DFT results

formula	space group	functional	cohesive energy by the RPA [eV per atom]
CuPd2Sn	Pmmn, #59	the RPA on formation and cohesion (on PBEsol's orbitals)	3.82